DFT results

With DFT (r2SCAN), we obtain for WNi2Pt2 (C2/m) a C11 of 421 GPa, a C12 of 235 GPa, a C13 of 182 GPa, a C22 of 370 GPa, a C23 of 238 GPa and a C33 of 403 GPa. Calculations on AlW3O8 (P-1) with r2SCAN+U yield a C11 of 336 GPa, a C12 of 146 GPa, a C13 of 168 GPa, a C22 of 397 GPa, a C23 of 195 GPa and a C33 of 307 GPa. Calculations on ErRh3B (Pm-3m) with DFT (r2SCAN) yield a C11 of 379 GPa, a C12 of 111 GPa and a C44 of 77.7 GPa. With DFT (r2SCAN), we obtain for SrGa2O4 (strontium gallate) (P21/c) a C11 of 116 GPa, a C12 of 50.1 GPa, a C13 of 57.0 GPa, a C22 of 139 GPa, a C23 of 63.2 GPa and a C33 of 162 GPa. With DFT (r2SCAN), we obtain for ThRu3B2 (P6/mmm) a C11 of 425 GPa, a C12 of 180 GPa, a C13 of 144 GPa, a C33 of 404 GPa and a C44 of 87.0 GPa. With DFT (r2SCAN), we obtain for Zr4CN3 (Pm-3m) a C11 of 538 GPa, a C12 of 116 GPa and a C44 of 149 GPa. With r2SCAN+rVV10, we obtain for C16H16CoN2O4 (P-1) a C11 of 21.6 GPa, a C12 of 16.7 GPa, a C13 of 11.4 GPa, a C22 of 27.9 GPa, a C23 of 27.2 GPa and a C33 of 83.9 GPa. Calculations on RbBi (P21/c) with r2SCAN+rVV10 yield a C44 of 5.8 GPa, a C55 of 7.0 GPa, a C66 of 4.7 GPa, a C15 of 3.4 GPa, a C25 of -1.3 GPa and a C35 of -5.3 GPa. Calculations on C12H11N3OS (P-1) with r2SCAN+rVV10 yield a C24 of 6.3 GPa, a C25 of -2.6 GPa, a C26 of -1.7 GPa, a C34 of -1.4 GPa, a C35 of -3.7 GPa and a C36 of 1.1 GPa. Calculations on ScCo6Ge4Si2 (P6/mmm) with DFT (r2SCAN) yield a C11 of 342 GPa, a C12 of 98.4 GPa, a C13 of 92.7 GPa, a C33 of 482 GPa and a C44 of 99.8 GPa. With r2SCAN+rVV10, we obtain for Bi3Te4O10Cl5 (C2/m) a C46 of -10.1 GPa. With DFT (r2SCAN), we obtain for RbAu(SeO4)2 (C2/m) a C46 of 3.6 GPa.